Calculated properties

Rb4CaU3O12 (#229) by r2SCAN shifted to the HSE06 gap -> direct absorption onset at α = 10 μm⁻¹ 4.28 eV, coefficient of direct absorption for 589 nm light 0.00 per μm, ideal solar cell efficiency for a 0.5 μm thick absorber with direct absorption only 0.0 %
Ca2Au5Ge2 (#123) by r2SCAN meta-GGA -> 5d-projected electron count per Au site in the occupied bands 9.7, centre of gravity of the occupied Au 5d states with respect to the Fermi energy -4.93 eV, 4s-projected electron count per Ge site in the occupied bands 1.6, centre of gravity of the occupied Ge 4s states with respect to the Fermi energy -9.15 eV, 4p-projected electron count per Ge site in the occupied bands 3.3, centre of gravity of the occupied Ge 4p states with respect to the Fermi energy -3.93 eV
orthorhombic perovskite NdTiO3, T = 300 K by r2SCAN+U -> frequency below which phonons contribute 50% of κL 64 cm⁻¹, frequency below which phonons contribute 90% of κL 263 cm⁻¹
Rb2TlCeCl6 (#14) by r2SCAN+U shifted to the HSE06 gap -> long-wavelength refractive index 1.60, high-frequency dielectric constant ε∞ 2.57, RI at 589 nm 1.62, zero-frequency electronic birefringence Δn(0) 0.008, 589 nm birefringence 0.009, Abbe no. 52
CaSeO4 (#141) by r2SCAN meta-GGA -> elastic stiffness constant C11 139 GPa, elastic stiffness constant C12 19.1 GPa, elastic stiffness constant C13 49.1 GPa, elastic stiffness constant C33 196 GPa, elastic stiffness constant C44 39.2 GPa, elastic stiffness constant C66 8.1 GPa
Sr2AuN (Cmcm), holes by r2SCAN + SOC (remark: The undoped crystal's own electrons and holes change the coefficient by 10 μV/K or more up to 10²⁰ per cm³ at 300 K, up to 10²⁰ at 600 K and up to 10²¹ at 900 K, and the second set's often at heavier doping and lower temperature too. Those values, of which some even have their sign reversed, hang on the gap, and on giving electrons and holes the same relaxation time. r2SCAN can close a real gap) -> peak thermoelectric power factor per relaxation time at 300 K 16 ×10¹⁰ W/(m K² s), peak thermoelectric power factor per relaxation time at 600 K 11 ×10¹⁰ W/(m K² s), peak thermoelectric power factor per relaxation time at 900 K 8.9 ×10¹⁰ W/(m K² s)
CaPd2Ag4 (#139) by DFT (PBEsol) -> C33 192.0 GPa, C44 27.07 GPa, polycrystalline Poisson's ratio ν (Hill average) 0.362, speed of sound (longitudinal, polycrystalline) 4.103 km s⁻¹, transverse elastic wave velocity in the polycrystal 1.906 km s⁻¹, Debye characteristic temperature from elastic data 244.1 K
CoPSe (#61), S on the Se site (S_Se), at the chemical potential limit most favorable to the defect by r2SCAN with HSE06 band edges -> defect formation enthalpy with the Fermi energy at midgap 0.16 eV
Gd2Ti4O11 (#15) by r2SCAN meta-GGA -> mean Bader atomic volume of gadolinium 14.3 Å^3, mean Bader atomic volume of titanium 7.0 Å^3, mean Bader atomic volume of oxygen 13.2 Å^3
RbLiHfF6 (#149) by DFT (PBEsol) -> lowest ω_opt(Γ) (< 0 if imaginary) 60.55 cm⁻¹, average electronic part of the relative permittivity 1.999, isotropically averaged refractive index n(λ → ∞) 1.414, linear birefringence (e-ray index minus o-ray index) -0.018
RhInGe (#189) by r2SCAN meta-GGA -> optical reflectivity R at 450 nm 50 %, optical reflectivity R at 550 nm 50 %, optical reflectivity R at 633 nm 59 %, optical reflectivity R at 650 nm 62 %
CsCdAuS2 (#67), T = 300 K by r2SCAN+rVV10 -> median phonon mean free path for heat conduction 6.7 nm, thermal-conductivity-weighted median phonon group velocity 1.3 km s⁻¹, median lifetime of heat-carrying phonons 5.7 ps
CuTlSe2 (#122) by r2SCAN+D3(BJ) (remark: doubtful: it includes the strain energy of another functional's geometry) -> formation energy per atom -0.3 eV/atom [experiment: formation enthalpy -97.91 kJ/mol (298 K, EMF)]
NbRu4Ga3 (#47) by r2SCAN meta-GGA -> N(EF) 0.46 per eV per atom
Hf2Rh5Ge (#55) by r2SCAN meta-GGA -> N(EF) 0.43 per eV per atom
Pd12In3Sn (#123) by r2SCAN meta-GGA -> formation energy per atom -0.5 eV/atom
Ba3Gd2P4S16 (#60) by r2SCAN+rVV10 -> formation energy per atom -1.4 eV/atom
Be2SiC2 (#115) by r2SCAN+rVV10 -> calculated band-gap energy 1.1 eV
BiSiF7 (#4), T = 300 K by r2SCAN meta-GGA -> phonon frequency at 50% of cumulative κ_lat (grain size 100 nm) 51 cm⁻¹, phonon frequency at 90% of cumulative κ_lat (grain size 100 nm) 513 cm⁻¹
stannite Cu2ZnSiTe4, Zn antisite on the Cu site (Zn_Cu), at the chemical potential limit most favorable to the defect by r2SCAN+rVV10 with HSE06 band edges (remark: further charges may be stable) -> defect formation enthalpy with the Fermi energy at midgap 0.65 eV
Ca2PdCuAl4 (Amm2), neutral Ca vacancy (next to 10 Al and 3 Pd), 32-atom cell by r2SCAN+D3(BJ)-ATM -> density of states within about 0.4 eV of the Fermi energy 0.377 states/eV per atom
PrSn2 (#65), (010) surface plane, Sn termination above Pr by r2SCAN meta-GGA -> shift of the outer Sn atoms toward the vacuum, relative to the slab midplane -0.55 Å
Ba4FeTaO8 (#65) by HSE06 hybrid DFT -> calculated minimum direct band gap 3.23 eV, calculated band gap with SOC 3.18 eV
SrGa2SnO6 (#148), Sn-119 Moessbauer spectrometry by r2SCAN meta-GGA -> tin isomer shift referenced to SnO2 or CaSnO3 0.22 mm/s, electric quadrupole splitting at the tin nucleus -0.61 mm/s, Vzz at the Sn nucleus 7.35 ×10²¹ V/m², Sn quadrupolar asymmetry parameter ηQ 0.00
Gd3InO6 (Cmc21) by r2SCAN meta-GGA -> 5d-projected electron count per Gd site in the occupied bands 1.2, Gd 5d-band center vs. VBM (occupied states) -2.23 eV, 4f-projected electron count per Gd site in the occupied bands 7.1, Gd 4f-band center vs. VBM (occupied states) -2.06 eV, 5s-projected electron count per In site in the occupied bands 0.6, In 5s-band center vs. VBM (occupied states) -4.70 eV
CsBeVS3 (#11) by r2SCAN meta-GGA (remark: the magnetic order is undecided) -> magnetic moment per atom 0.3 μB per atom
SnGeO4 (#152) by HSE06 hybrid DFT -> calculated band-gap energy 4.3 eV
CoRh6Ga (C2/m) by r2SCAN + SOC -> magnetocrystalline anisotropy energy per unit volume 0.75 MJ/m³, magnetic anisotropy energy (MAE) 0.51 meV per magnetic atom
Ca3WO6 (001) with a LiCoO2 (10-14) overlayer by r2SCAN+rVV10 with HSE06 band edges -> VBO (film relative to the substrate) 1.04 eV, CBO (film relative to the substrate) 0.68 eV
Tl2Mn2SnS6 (#12) by r2SCAN meta-GGA -> cell volume per atom 23 Å³/atom
Mn2Nb3VO12 (#7) by r2SCAN+U -> effective density of states in the valence band at 300 K 5e+20 cm^-3, splitting between the top valence band and the next same-spin band 0.00 eV, E_VBM − E_VBM(opposite spin) 1.49 eV
RbPuSiS4 (P-1) by r2SCAN+rVV10 shifted to the HSE06 gap -> long-wavelength refractive index 2.08, high-frequency dielectric constant ε∞ 4.32, RI at 589 nm 2.15, zero-frequency electronic birefringence Δn(0) 0.100, 589 nm birefringence 0.128, Abbe no. 17